Simulation summary

r2SCAN meta-GGA gives trigonal Sr$_{3}$Ti$_{2}$ZrO$_{9}$ in P-3m1, trigonal a unit cell volume (15 atoms) of 190.0 Å³.
r2SCAN meta-GGA predicts that HfZrSe4 in R-3m has a volume of the conventional unit cell (hexagonal axes, 18 atoms) of 400.5 Å³ and a volume per atom of 22.25 Å³.
EAM (force field) gives L12 FePd$_{3}$ a cell volume of 56.13 Å³ and a number of atoms in the cell of 4.
DFT (PBEsol) gives tetragonal MoSiC$_{2}$ in P-4m2, tetragonal a unit cell volume (Z = 1) of 46.48 Å³.
HSE06 hybrid DFT gives orthorhombic ZnBe$_{2}$O$_{3}$ in Imm2, orthorhombic a unit-cell volume of 98.52 Å³, a number of formula units Z of 2 and a volume per atom of 8.210 Å³.
PET-OMat-S (machine-learned potential) gives rhombohedral K$_{2}$FeRuO$_{6}$ in R-3m, rhombohedral a unit-cell volume (hexagonal axes) of 755.1 Å³ and a number of atoms in the cell of 60.
DFT (PBEsol) gives trigonal InAlPSb in P3m1, trigonal a unit cell volume of 108.8 Å³, a number of formula units Z of 1 and a volume per atom of 27.21 Å³.
r2SCAN meta-GGA predicts that orthorhombic PtSiP in Pbca, orthorhombic has a volume of the unit cell (24 atoms) of 383.3 Å³ and a volume per atom of 15.97 Å³.